Computed values

Compound, Symmetry, Functional, Result
Ag1 Rb1 Se2 Zn1, "Cmme, orthorhombic", r²SCAN+rVV10 shifted to the HSE06 gap, a-axis refractive index at 589 nm 2.50; nb(589 nm) 2.38; refractive index along the c axis at 589 nm 2.49
LiLuSe2, R-3m, r²SCAN shifted to the HSE06 gap, n(E ⊥ c) at 589 nm 2.66; refractive index along the c axis at 589 nm 2.51
Li2 O4 Rb2 Rh1, "C2/m, monoclinic", r²SCAN shifted to the HSE06 gap, principal refractive index at 589 nm (13° from b) 1.54; index of refraction at 589 nm for light polarized 7° from the c-axis 1.98; index of refraction at 589 nm along a principal axis tilted 23° from a 2.37
Pb9O4Br10, P4/n, r²SCAN shifted to the HSE06 gap + spin-orbit coupling, n(E ⊥ c) at 589 nm 2.54; refractive index along the c axis at 589 nm 2.44
Ho1 K3 Pr2 Se6, "C2/m, monoclinic", r²SCAN+rVV10 shifted to the HSE06 gap, "RI (λ = 589 nm, ⊥ ab plane) 2.32; nb(589 nm) 2.51; a-axis refractive index at 589 nm 2.51"
Ca2 O6 Rh1 Sn1, "P21/c, monoclinic", r²SCAN shifted to the HSE06 gap, index of refraction at 589 nm for light polarized 3° from the c-axis 1.32; nb(589 nm) 1.45; n(589 nm) nearly ⊥ bc 3.31
Ba1 Ho2 O5 Zn1, "Pnma, orthorhombic", r²SCAN shifted to the HSE06 gap, a-axis refractive index at 589 nm 2.03; nb(589 nm) 2.01; refractive index along the c axis at 589 nm 2.01
Cl8 H2 Pu1 Sr1, "C2/m, monoclinic", r²SCAN+rVV10 shifted to the HSE06 gap, nb(589 nm) 1.69; index of refraction at 589 nm along a principal axis tilted 22° from a 1.74; index of refraction at 589 nm for light polarized 25° from the c-axis 1.84
GeTa2O6, Cc, r²SCAN shifted to the HSE06 gap, index of refraction at 589 nm for light polarized 41° from the c-axis 2.28; nb(589 nm) 2.30; index of refraction at 589 nm along a principal axis tilted 41° from a 2.40
O12 P3 U2, "Cc, monoclinic", r²SCAN+U shifted to the HSE06 gap, nb(589 nm) 1.62; index of refraction at 589 nm along a principal axis tilted 54° from a 1.65; index of refraction at 589 nm for light polarized 19° from the c-axis 1.70
Na3BiNp2Se6, C2/m, r²SCAN+rVV10 shifted to the HSE06 gap, RI at 589 nm (close to the ab-plane normal) 2.55; nb(589 nm) 2.80; index of refraction at 589 nm along a principal axis tilted 4° from a 3.01
CsMgP, P4/nmm, r²SCAN+rVV10 shifted to the HSE06 gap, n(E ⊥ c) at 589 nm 2.76; refractive index along the c axis at 589 nm 2.67